DFT results

K4 O10 P2 U1 (P4₂/nmc), (1 0 0) facet; r2SCAN; specific surface energy: 0.61 J/m^2
cerium monoantimonide (Fm3̄m), (0 0 1) facet, 9.4 Å slab; PBEsol; specific surface energy: 0.69 J/m^2